First-principles data

CsCl-type LaTl in Pm-3m
functional: r2SCAN
volume of the conventional unit cell (2 atoms): 62.77 Å³
volume per atom: 31.39 Å³